Calculated properties

r²SCAN run on Ca3Pd5Ga2 (P4/mbm) finished: absorption of a small sphere in water (400 to 700 nm) = 36 μm²/μm³, absorption of a small sphere in water (700 to 1350 nm) = 4.1 μm²/μm³
r²SCAN run on Ag8Zn2Ga (C2/m, #12) finished: absorption of a small sphere in water (400 to 700 nm) = 22 μm²/μm³, absorption of a small sphere in water (700 to 1350 nm) = 1.2 μm²/μm³
r2SCAN+rVV10 run on AgInBi (F-43m, #216) finished: absorption of a small sphere in water (400 to 700 nm) = 17 μm²/μm³, absorption of a small sphere in water (700 to 1350 nm) = 2.7 μm²/μm³
r²SCAN run on Ag6Au2Al (C2/m, #12) finished: absorption of a small sphere in water (400 to 700 nm) = 26 μm²/μm³, absorption of a small sphere in water (700 to 1350 nm) = 2.2 μm²/μm³